crystal & symmetry & case & method & europium isomer shift referenced to EuF3 [mm/s] \\
\hline
BEuN2 & R-3c & Mössbauer hyperfine parameters of 151Eu & r2SCAN & -1.7 \\